Simulation summary

r²SCAN gives tetragonal Pd1 Ti7 (No. 139) a net magnetic moment of 0.00 μB/formula unit.